| Crystal | Space group | Theory | Result |
|---|---|---|---|
| Ce2 Co1 Fe3 P4 | No. 21 | DFT-PBEsol | unit cell volume (20 atoms) 286.1 Å³; volume per atom 14.30 Å³ |
| Bi2 Li2 Se3 Te1 | No. 166 | r²SCAN+rVV10 | unit cell volume (hexagonal axes) 1222 Å³; number of formula units Z 6 |
| KSr2SbTe4 | R-3m | r²SCAN+rVV10 | unit cell volume (hexagonal axes) 887.0 Å³; number of atoms in the cell 24; volume per atom 36.96 Å³ |
| sulvanite-type Cu3NbSe4 | - | rev-vdW-DF2 | unit cell volume (Z = 1) 179.5 Å³ |
| Cl1 F1 Rb2 | No. 166 | SevenNet-0 (machine-learned potential) | unit cell volume (hexagonal axes) 360.7 Å³; number of formula units Z 3 |
| Li1 O2 Ti1 | No. 164 | DFT-r2SCAN | unit cell volume (4 atoms) 36.67 Å³; volume per atom 9.167 Å³ |
| C5 N1 Ti6 | No. 12 | DFT (LDA) | unit cell volume (Z = 2) 229.5 Å³ |
| CuAuAl2S4 | I-4 | DFT-HSE06 | unit cell volume 316.2 Å³; number of atoms in the cell 16 |
| Be1 Bi2 Cs4 | No. 166 | r²SCAN+rVV10 | unit cell volume (hexagonal axes) 1075 Å³; number of formula units Z 3; volume per atom 51.18 Å³ |
| Cr1 P3 | No. 62 | DFT-r2SCAN | unit cell volume 267.2 Å³; number of atoms in the cell 16 |
| As1 Ga8 P7 | No. 160 | DFT-r2SCAN | unit cell volume (hexagonal axes) 986.3 Å³; number of formula units Z 3 |
| Co4 Fe1 Pd3 | No. 139 | MACE-MPA-0 (machine-learned potential) | unit cell volume 207.2 Å³; number of formula units Z 2 |
| Cl6 K1 Mn1 Sr1 | No. 15 | r²SCAN+U+rVV10 | unit cell volume 1048 Å³; number of formula units Z 4; volume per atom 29.11 Å³ |
| Ge1 Pb2 Pd9 | No. 164 | DFT-PBEsol | unit cell volume 189.8 Å³; number of formula units Z 1; volume per atom 15.82 Å³ |
| Cs1 Pa1 Rb2 S4 | No. 12 | r²SCAN+rVV10 | unit cell volume (16 atoms) 501.0 Å³; volume per atom 31.31 Å³ |
| Ag2 Cu2 Li1 Zn4 | No. 71 | r²SCAN+SOC | unit cell volume 251.7 Å³; number of atoms in the cell 18 |
| P1 S2 Sc4 | No. 63 | DFT-r2SCAN | unit cell volume (28 atoms) 525.7 Å³ |
| Hf1 Zn1 Zr4 | No. 123 | DFT-PBEsol | unit cell volume (Z = 1) 124.3 Å³ |
| LuN | Fm-3m | DFT-r2SCAN | unit cell volume (8 atoms) 106.3 Å³ |
| In2 Se1 Te1 | No. 156 | BEEF-vdW | unit cell volume 291.6 Å³; number of formula units Z 2 |
| Co1 Ir3 | No. 44 | DFT-r2SCAN | unit cell volume 108.9 Å³; number of formula units Z 2 |
| WAl2As4 | P63/mmc | r²SCAN+rVV10 | unit cell volume (Z = 2) 297.6 Å³ |
| Ag6 Hf3 Ti2 Zr1 | No. 35 | PET-OMat-S (machine-learned potential) | unit cell volume (Z = 2) 455.1 Å³ |
| chalcopyrite AgAlS2 | - | DFT-HSE06 | unit cell volume 342.7 Å³; number of formula units Z 4 |